Calculated properties

r2SCAN+rVV10 run on triclinic K2SnSe3 (P-1) finished: net moment per formula unit = 0.00 μB
r2SCAN+rVV10 run on orthorhombic Ge2SeBr2 (Pmn2_1) finished: net moment per formula unit = 0.00 μB